DFT results

According to DFT (r2SCAN), CsHSeO4 (space group P21/c) has a unit cell volume of 494.8 Å³, a number of atoms in the cell of 28 and a volume per atom of 17.67 Å³.
At the vdW-DF-cx level, double perovskite LiBa<sub>2</sub>ReO<sub>6</sub> shows a unit cell volume (Z = 4) of 532.6 Å³ and a volume per atom of 13.32 Å³.
According to DFT-PBE, AuCu2AsSe4 (space group P-42m) has a unit cell volume of 189.4 Å³ and a number of atoms in the cell of 8.
According to r2SCAN+rVV10, PrMg<sub>2</sub>Au<sub>4</sub> (space group I4/mmm, #139) has a unit cell volume (14 atoms) of 275.7 Å³ and a volume per atom of 19.69 Å³.
According to r2SCAN+rVV10, BaCuBi (space group P63/mmc) has a unit cell volume of 181.5 Å³ and a number of atoms in the cell of 6.
At the DFT-PBEsol level, Sr<sub>4</sub>Pt<sub>3</sub>P (space group Pmm2, #25) shows a unit cell volume (8 atoms) of 208.0 Å³.
According to DFT (LDA), BaSrZrHfO<sub>6</sub> (space group Pmmm, #47) has a unit cell volume (10 atoms) of 139.2 Å³.
At the PET-OMAD-S (machine-learned potential) level, Ag3Sn4 (space group R-3m) shows a unit cell volume (hexagonal axes) of 462.5 Å³ and a number of formula units Z of 3.